DFT results

Crystal; Symmetry; Theory; Result
InAl5Sb6; P3m1; r2SCAN+SOC; "volume of the unit cell 364.2 Å³; number of formula units Z 1"
Sc5Sb4S; Immm; PET-MAD-S 1.6 (machine-learned potential); "unit cell volume 480.3 Å³; number of atoms in the cell 20; volume per atom 24.02 Å³"
NiAl; P213; PBEsol; "cell volume V (Z = 4) 95.85 Å³; volume per atom 11.98 Å³"
PtGe2; Pnnm; HSE06; volume of the unit cell (6 atoms) 105.1 Å³
Na5WSbSe8; I-4m2; r2SCAN+rVV10; "unit cell volume 1604 Å³; number of atoms in the cell 60; volume per atom 26.73 Å³"
Ag3SeF2; P21/c; r2SCAN+rVV10; unit cell volume (Z = 4) 391.2 Å³
Y2CuNi; P4/mmm; HSE12; "volume of the unit cell 80.88 Å³; number of formula units Z 1"
VMoWReSe8; Pmm2; r2SCAN+D3(BJ); "cell volume V (12 atoms) 240.0 Å³; volume per atom 20.00 Å³"